Calculated properties

tetragonal neptunium cobalt germanide (NpCo2Ge2) (space group I4/mmm) by HSE06 (remark: doubtful: the cells may be in different spin or electronic states, so their differences needn't come from the stated change) -> average volume per atom 16.0 Å^3/atom
monoclinic MgP2O6 (space group C2/c), point defect S_O, 8f position, fractional coordinates 0.08, 0.11, 0.15, synthesis conditions most favouring the defect by r²SCAN with HSE06 band edges (remark: further charges may be stable) -> formation energy at the VBM for charge state +1 -0.18 eV, formation energy at the VBM for charge state 0 0.75 eV
triclinic YPSe2S2 (space group P-1) by r²SCAN+rVV10 -> G 12.4 GPa, elastic modulus (E) 31.7 GPa, Poisson's ratio 0.28, ρ 3.82 g/cc, bulk modulus B 20.3 GPa, universal anisotropy index (5G_V/G_R + K_V/K_R − 6) 2.5
film of orthorhombic Ca2Ga2O5(010) on rhombohedral MgPdF6(01-12) by r²SCAN+rVV10 with HSE06 band edges -> E_v(Ca2Ga2O5) - E_v(MgPdF6) 2.90 eV, E_c(Ca2Ga2O5) - E_c(MgPdF6) 2.67 eV
tetragonal Ta-Fe-Rh compound Ta2FeRh (space group P4/mmm) by r2SCAN -> average volume per atom 15.1 Å^3/atom
rhombohedral GeBi2Te4 (space group R-3m), uniaxially strained by -1.2% along [11-20] by HSE06 -> calculated direct band gap 1.073 eV; vs measured: unstrained GeBi2Te4 (R-3m): band gap 0.23 eV
cubic Pa-Ru compound PaRu3 (space group Pm-3m) by r2SCAN -> main component V_zz of the EFG tensor at Pa 0.00 ×10²¹ V/m², main component V_zz of the EFG tensor at Ru -9.56 ×10²¹ V/m², quadrupole asymmetry parameter for ruthenium 0.00, magnitude of the Ru quadrupole coupling constant 106 MHz, highest-frequency Ru NQR line 31.9 MHz
β-KBiS2(10-14) on hexagonal MoTe2(0001) by r²SCAN+rVV10 -> interfacial work of separation 0.330 J m⁻², shortest interfacial contact distance 3.61 angstrom, interfacial dipole energy -0.316 eV
triclinic copper tin tantalum telluride (Cu2SnTaTe5) (space group P1) by r²SCAN+rVV10 -> formation energy per atom -0.22 eV/atom
cubic K16LiV8Mn7H48 (space group Fm-3m) by r²SCAN+rVV10 -> total magnetic moment per atom 0.57 μB per atom
TiTa2NbS8 (space group P2/m) by r²SCAN+D3(BJ)-ATM -> average volume per atom 19.5 Å^3/atom
tetragonal lithium uranium oxide (Li4UO5) (space group I4/m) by r2SCAN -> total magnetic moment per atom 0.00 μB per atom
cubic Hf-Fe compound HfFe5 (space group F-43m), biaxially strained by +2% in the (001) plane by PBEsol+DMFT -> maximum long-time d-shell magnetic moment in the paramagnetic phase 2.378 μB, max. d-shell μ_inst 2.675 μB
cubic Mg-Mn-Cu compound MgMnCu4 (space group F-43m) by r²SCAN + SOC -> spin magnetisation 0.59 T
cubic chromium palladium hydride (CrPd3H) (space group Pm-3m) by r2SCAN -> main component V_zz of the EFG tensor at Cr 0.00 ×10²¹ V/m², main component V_zz of the EFG tensor at Pd -2.07 ×10²¹ V/m², quadrupole asymmetry parameter for palladium 0.00, magnitude of the Pd quadrupole coupling constant 33.0 MHz, highest-frequency Pd NQR line 9.91 MHz, main component V_zz of the EFG tensor at H 0.00 ×10²¹ V/m²
monoclinic DyI2Cl (space group C2/m) by r²SCAN+rVV10 -> hole DOS mass m_dh 1.2 m0, effective density of states in the valence band at 300 K 3.5e+19 cm^-3, ΔE(VB1–VB2) 0.37 eV
triclinic Au2MgSiSeTe3 (space group P1) by TPSSh -> calculated direct band gap 1.669 eV
triclinic copper manganese chromium oxide (CuMn2CrO6) (space group P1) by r²SCAN+U (remark: without LO-TO splitting) -> top zone-centre optical mode 640 1/cm
Ga2AlAsSb2 (space group P3m1), +2.25% uniaxial strain along [0001] by r2SCAN -> average volume per atom 27.4 Å^3/atom
monoclinic Pt3TeS2Se3 (space group Cm), point defect S_Se× (site 3 of 3), periodic cell with 27 atoms by r2SCAN -> density of states within about 0.4 eV of the Fermi energy 0.180 states/eV per atom
MnCo3Sb12 (space group R-3) by r2SCAN -> ω_p 1.66 eV, RMS Fermi velocity 3.87 ×10⁵ m/s, resistivity–mean free path product (ρλ) 75.4 ×10⁻¹⁶ Ω m², lowest plasma frequency ω_p 1.46 eV, maximum plasma energy ħω_p 1.75 eV, ρ × λ (best axis) 68.8 ×10⁻¹⁶ Ω m²
Os3IrAl5Si (space group P4mm) by r2SCAN -> formation energy per atom -0.67 eV/atom
Cu5Au4 (space group I4/mmm) by r2SCAN -> free-carrier plasma energy without interband screening 7.27 eV, lowest unscreened intraband plasma energy over electric-field directions 7.12 eV, plasmonic figure of merit −ε′/ε″ at 633 nm 1.1, solar absorptance at zero transmittance 22 %, visible light transmission (VLT) through a 10 nm film 41 %, hyperbolic bandwidth 0.00 eV
monoclinic Ir3Te4Se2 (space group C2/m) by r2SCAN -> resistivity × MFP, worst axis 58.0 ×10⁻¹⁶ Ω m²
monoclinic C18H20N2 (space group P21/c) by r²SCAN+rVV10 -> first-neighbor distance r(C–H) 1.08 angstrom, first-neighbor distance r(C–N) 1.28 angstrom, shortest C–C bond length 1.39 angstrom
Gd2Rh3Al (space group R-3m), at 7.5 GPa by PBEsol -> calculated bandgap energy 0.00 eV
KHCO2 (space group Cmcm) by HSE06 -> calculated lowest direct bandgap 6.13 eV, calculated energy gap including spin-orbit interaction 6.13 eV
Cmcm ZrGe2(021) on R-3m Sb2Te3(0001) by r²SCAN+rVV10 -> shortest interfacial contact distance 2.86 angstrom, interfacial dipole energy 0.286 eV
paracelsian (BaAl2Si2O8), electron transport by r²SCAN + SOC -> S at carrier concentration 1e+18 cm⁻³ and T = 300 K -398 μV K⁻¹, S at carrier concentration 1e+19 cm⁻³ and T = 300 K -208 μV K⁻¹, S at carrier concentration 1e+20 cm⁻³ and T = 300 K -65 μV K⁻¹
cubic CrSbS (space group P213), T = 600 K by r2SCAN -> Λ_median of heat-carrying phonons 53 nm, median group velocity of heat-carrying phonons 2.7 km s⁻¹, median τ of heat-carrying phonons 18 ps
Fe3Ge (space group Pm-3m) by r²SCAN+rVV10, for the best-conducting or the mean polarisation (remark: above a zero of ε1 at 1.62 eV that is too damped to count) -> lowest plasmon energy ħω_p (highest-conductivity or averaged polarization) 18.67 eV
IrBi2 (space group P21/c) by r²SCAN+rVV10 -> stiffness matrix element C44 53.7 GPa, stiffness matrix element C55 48.8 GPa, stiffness matrix element C66 74.5 GPa, stiffness matrix element C15 4.7 GPa, stiffness matrix element C25 -16.3 GPa, stiffness matrix element C35 -19.2 GPa